First-principles data

Compound, Symmetry, System, Functional, Remark, Result
cubic Ba2CdUO6, Fm-3m, valence-band holes, HSE06+SOC, -, peak τ-scaled power factor σS²/τ at room temperature 19 ×10¹⁰ W/(m K² s); peak τ-scaled power factor σS²/τ at 600 K 45 ×10¹⁰ W/(m K² s); peak τ-scaled power factor σS²/τ at 900 K 58 ×10¹⁰ W/(m K² s)
monoclinic Ag3ZrF7, Cm, valence-band holes, r²SCAN+SOC, "The holes are so heavy that they may hop rather than move in bands, which the calculation assumes", peak τ-scaled power factor σS²/τ at room temperature 7.5 ×10¹⁰ W/(m K² s); peak τ-scaled power factor σS²/τ at 600 K 6.3 ×10¹⁰ W/(m K² s); peak τ-scaled power factor σS²/τ at 900 K 5.3 ×10¹⁰ W/(m K² s)
orthorhombic lanthanum tantalate, -, conduction electrons, HSE06+SOC, -, peak τ-scaled power factor σS²/τ at room temperature 14 ×10¹⁰ W/(m K² s); peak τ-scaled power factor σS²/τ at 600 K 33 ×10¹⁰ W/(m K² s); peak τ-scaled power factor σS²/τ at 900 K 50 ×10¹⁰ W/(m K² s)
monoclinic Bi2Te2S, P21/m, conduction electrons, r²SCAN+SOC, "The undoped crystal's own electrons and holes change the coefficient by 10 μV/K or more up to 10¹⁹ per cm³ at 300 K, up to 10²⁰ at 600 K and up to 10²⁰ at 900 K, and the second set's often at heavier doping and lower temperature too. Those values hang on the gap, and on giving electrons and holes the same relaxation time. r2SCAN usually makes a gap too narrow. HSE06 gives these bands a gap of 0.18 eV", peak τ-scaled power factor σS²/τ at room temperature 23 ×10¹⁰ W/(m K² s); peak τ-scaled power factor σS²/τ at 600 K 48 ×10¹⁰ W/(m K² s); peak τ-scaled power factor σS²/τ at 900 K 62 ×10¹⁰ W/(m K² s)
tetragonal Ag2CdSnTe4, I-42m, conduction electrons, r²SCAN+SOC, "The undoped crystal's own electrons and holes change the coefficient by 10 μV/K or more up to 10¹⁸ per cm³ at 300 K, up to 10¹⁹ at 600 K and up to 10¹⁹ at 900 K, and the second set's often at heavier doping and lower temperature too. Those values hang on the gap, and on giving electrons and holes the same relaxation time. r2SCAN usually makes a gap too narrow. HSE06 gives these bands a gap of 0.38 eV", peak τ-scaled power factor σS²/τ at room temperature under the constraint abs(S) ≥ 100 μV K⁻¹ 3.3 ×10¹⁰ W/(m K² s)
tetragonal CaAg2SiTe4, I-42m, conduction electrons, r²SCAN+SOC, -, peak τ-scaled power factor σS²/τ at room temperature under the constraint abs(S) ≥ 100 μV K⁻¹ 5.6 ×10¹⁰ W/(m K² s)
Ca5Mo2N7, P-1, electrons, r²SCAN+SOC, -, peak τ-scaled power factor σS²/τ at room temperature 6.8 ×10¹⁰ W/(m K² s); peak τ-scaled power factor σS²/τ at 600 K 11 ×10¹⁰ W/(m K² s)
orthorhombic stannous oxide, Pbcm, conduction electrons, HSE06+SOC, -, peak τ-scaled power factor σS²/τ at room temperature under the constraint abs(S) ≥ 100 μV K⁻¹ 14 ×10¹⁰ W/(m K² s)
monoclinic AuSbTe, C2/c, conduction electrons, HSE06+SOC, -, peak τ-scaled power factor σS²/τ at room temperature 14 ×10¹⁰ W/(m K² s); peak τ-scaled power factor σS²/τ at 600 K 41 ×10¹⁰ W/(m K² s); peak τ-scaled power factor σS²/τ at 900 K 67 ×10¹⁰ W/(m K² s)
monoclinic Sb3AsTe6, P21/m, valence-band holes, HSE06+SOC, -, peak τ-scaled power factor σS²/τ at room temperature 8.7 ×10¹⁰ W/(m K² s); peak τ-scaled power factor σS²/τ at 600 K 13 ×10¹⁰ W/(m K² s); peak τ-scaled power factor σS²/τ at 900 K 16 ×10¹⁰ W/(m K² s)
rhombohedral SbAsTeSe2, R3m, conduction electrons, HSE06+SOC, -, peak τ-scaled power factor σS²/τ at room temperature under the constraint abs(S) ≥ 100 μV K⁻¹ 1.6 ×10¹⁰ W/(m K² s); peak τ-scaled power factor σS²/τ at 600 K under the constraint abs(S) ≥ 100 μV K⁻¹ 14 ×10¹⁰ W/(m K² s)
Cu2HgGeTeSe3, Cm, holes, r²SCAN+SOC, "The undoped crystal's own electrons and holes change the coefficient by 10 μV/K or more up to 10¹⁹ per cm³ at 300 K, up to 10²⁰ at 600 K and up to 10²⁰ at 900 K, and the second set's often at heavier doping and lower temperature too. Those values, of which some even have their sign reversed, hang on the overlap, and on giving electrons and holes the same relaxation time. r2SCAN can close a real gap. HSE06 gives these bands a gap of 0.38 eV", peak τ-scaled power factor σS²/τ at room temperature under the constraint abs(S) ≥ 100 μV K⁻¹ 6.2 ×10¹⁰ W/(m K² s)
rhombohedral CsNdTe2, R-3m, conduction electrons, r²SCAN+SOC, -, peak τ-scaled power factor σS²/τ at room temperature 12 ×10¹⁰ W/(m K² s); peak τ-scaled power factor σS²/τ at 600 K 33 ×10¹⁰ W/(m K² s); peak τ-scaled power factor σS²/τ at 900 K 58 ×10¹⁰ W/(m K² s)
monoclinic scandium sesquisulfide, C2/c, conduction electrons, r²SCAN+SOC, -, peak τ-scaled power factor σS²/τ at room temperature 14 ×10¹⁰ W/(m K² s); peak τ-scaled power factor σS²/τ at 600 K 33 ×10¹⁰ W/(m K² s); peak τ-scaled power factor σS²/τ at 900 K 52 ×10¹⁰ W/(m K² s)
trigonal Ge2As2Se5, P-3m1, valence-band holes, HSE06+SOC, -, peak τ-scaled power factor σS²/τ at room temperature 19 ×10¹⁰ W/(m K² s); peak τ-scaled power factor σS²/τ at 600 K 50 ×10¹⁰ W/(m K² s); peak τ-scaled power factor σS²/τ at 900 K 73 ×10¹⁰ W/(m K² s)
orthorhombic BaAg2SiSe4, I222, conduction electrons, HSE06+SOC, -, peak τ-scaled power factor σS²/τ at room temperature 2.9 ×10¹⁰ W/(m K² s); peak τ-scaled power factor σS²/τ at 600 K 10 ×10¹⁰ W/(m K² s); peak τ-scaled power factor σS²/τ at 900 K 20 ×10¹⁰ W/(m K² s)
monoclinic silicon arsenide, -, conduction electrons, r²SCAN+SOC, "The undoped crystal's own electrons and holes change the coefficient by 10 μV/K or more up to 10¹⁸ per cm³ at 900 K, and the second set's often at heavier doping and lower temperature too. Those values hang on the gap, and on giving electrons and holes the same relaxation time. r2SCAN usually makes a gap too narrow. HSE06 gives these bands a gap of 1.52 eV", peak τ-scaled power factor σS²/τ at room temperature under the constraint abs(S) ≥ 100 μV K⁻¹ 19 ×10¹⁰ W/(m K² s)
monoclinic Sr(IO3)2·H2O, C2/c, conduction electrons, r²SCAN+SOC, -, peak τ-scaled power factor σS²/τ at room temperature 13 ×10¹⁰ W/(m K² s); peak τ-scaled power factor σS²/τ at 600 K 29 ×10¹⁰ W/(m K² s); peak τ-scaled power factor σS²/τ at 900 K 38 ×10¹⁰ W/(m K² s)
rhombohedral cadmium orthotellurate, R-3, conduction electrons, HSE06+SOC, -, peak τ-scaled power factor σS²/τ at room temperature 2.1 ×10¹⁰ W/(m K² s); peak τ-scaled power factor σS²/τ at 600 K 5.8 ×10¹⁰ W/(m K² s); peak τ-scaled power factor σS²/τ at 900 K 11 ×10¹⁰ W/(m K² s)
orthorhombic thorium diarsenide, Pnma, valence-band holes, r²SCAN+SOC, "The undoped crystal's own electrons and holes change the coefficient by 10 μV/K or more up to 10²⁰ per cm³ at 300 K, up to 10²⁰ at 600 K and up to 10²⁰ at 900 K, and the second set's often at heavier doping and lower temperature too. Those values hang on the overlap, and on giving electrons and holes the same relaxation time. r2SCAN can close a real gap. HSE06 gives these bands no gap", peak τ-scaled power factor σS²/τ at room temperature 7.9 ×10¹⁰ W/(m K² s); peak τ-scaled power factor σS²/τ at 600 K 18 ×10¹⁰ W/(m K² s); peak τ-scaled power factor σS²/τ at 900 K 25 ×10¹⁰ W/(m K² s)
orthorhombic Li3AuS2, Ibam, conduction electrons, HSE06+SOC, -, peak τ-scaled power factor σS²/τ at room temperature 5.3 ×10¹⁰ W/(m K² s); peak τ-scaled power factor σS²/τ at 600 K 15 ×10¹⁰ W/(m K² s); peak τ-scaled power factor σS²/τ at 900 K 25 ×10¹⁰ W/(m K² s)
LuBiO2, R-3m, holes, r²SCAN+SOC, "The undoped crystal's own electrons and holes change the coefficient by 10 μV/K or more up to 10²¹ per cm³ at 300 K, up to 10²¹ at 600 K and up to 10²¹ at 900 K, and the second set's often at heavier doping and lower temperature too. Those values, of which some even have their sign reversed, hang on the overlap, and on giving electrons and holes the same relaxation time. r2SCAN can close a real gap. HSE06 gives these bands no gap", peak τ-scaled power factor σS²/τ at room temperature 0.071 ×10¹⁰ W/(m K² s)
GeAs2, Pbam, electrons, r²SCAN+SOC, "The undoped crystal's own electrons and holes change the coefficient by 10 μV/K or more up to 10¹⁸ per cm³ at 900 K, and the second set's often at heavier doping and lower temperature too. Those values hang on the gap, and on giving electrons and holes the same relaxation time. r2SCAN usually makes a gap too narrow. HSE06 gives these bands a gap of 1.24 eV", peak τ-scaled power factor σS²/τ at room temperature 15 ×10¹⁰ W/(m K² s); peak τ-scaled power factor σS²/τ at 600 K 42 ×10¹⁰ W/(m K² s); peak τ-scaled power factor σS²/τ at 900 K 70 ×10¹⁰ W/(m K² s)
tetragonal CaZnAsF, P4/nmm, valence-band holes, HSE06+SOC, -, peak τ-scaled power factor σS²/τ at room temperature 35 ×10¹⁰ W/(m K² s); peak τ-scaled power factor σS²/τ at 600 K 71 ×10¹⁰ W/(m K² s); peak τ-scaled power factor σS²/τ at 900 K 100 ×10¹⁰ W/(m K² s)
monoclinic Y4Al2O9, P21/c, conduction electrons, HSE06+SOC, -, peak τ-scaled power factor σS²/τ at room temperature 2.8 ×10¹⁰ W/(m K² s); peak τ-scaled power factor σS²/τ at 600 K 7.7 ×10¹⁰ W/(m K² s); peak τ-scaled power factor σS²/τ at 900 K 13 ×10¹⁰ W/(m K² s)
rhombohedral platinum(IV) sulfide, R-3m, valence-band holes, HSE06+SOC, -, peak τ-scaled power factor σS²/τ at room temperature 18 ×10¹⁰ W/(m K² s); peak τ-scaled power factor σS²/τ at 600 K 31 ×10¹⁰ W/(m K² s); peak τ-scaled power factor σS²/τ at 900 K 43 ×10¹⁰ W/(m K² s)
tetragonal HfZrGe2O8, I-4m2, conduction electrons, HSE06+SOC, -, peak τ-scaled power factor σS²/τ at room temperature 4.7 ×10¹⁰ W/(m K² s); peak τ-scaled power factor σS²/τ at 600 K 13 ×10¹⁰ W/(m K² s); peak τ-scaled power factor σS²/τ at 900 K 23 ×10¹⁰ W/(m K² s)
rhombohedral LuSF, R-3m, conduction electrons, r²SCAN+SOC, -, peak τ-scaled power factor σS²/τ at room temperature 12 ×10¹⁰ W/(m K² s); peak τ-scaled power factor σS²/τ at 600 K 32 ×10¹⁰ W/(m K² s); peak τ-scaled power factor σS²/τ at 900 K 57 ×10¹⁰ W/(m K² s)
defect chalcopyrite mercury gallium selenide, -, conduction electrons, r²SCAN+SOC, -, peak τ-scaled power factor σS²/τ at 600 K under the constraint abs(S) ≥ 100 μV K⁻¹ 4.2 ×10¹⁰ W/(m K² s); peak τ-scaled power factor σS²/τ at 900 K under the constraint abs(S) ≥ 100 μV K⁻¹ 9.0 ×10¹⁰ W/(m K² s)
cubic ZnSc2O4, Fd-3m, conduction electrons, HSE06+SOC, -, peak τ-scaled power factor σS²/τ at room temperature 2.8 ×10¹⁰ W/(m K² s); peak τ-scaled power factor σS²/τ at 600 K 7.5 ×10¹⁰ W/(m K² s); peak τ-scaled power factor σS²/τ at 900 K 13 ×10¹⁰ W/(m K² s)
Cu2MgSnTe4, I-4, electrons, HSE06+SOC, -, peak τ-scaled power factor σS²/τ at 600 K under the constraint abs(S) ≥ 100 μV K⁻¹ 14 ×10¹⁰ W/(m K² s)
TlLuS2, R-3m, holes, r²SCAN+SOC, -, peak τ-scaled power factor σS²/τ at room temperature 3.2 ×10¹⁰ W/(m K² s); peak τ-scaled power factor σS²/τ at 600 K 8.6 ×10¹⁰ W/(m K² s); peak τ-scaled power factor σS²/τ at 900 K 15 ×10¹⁰ W/(m K² s)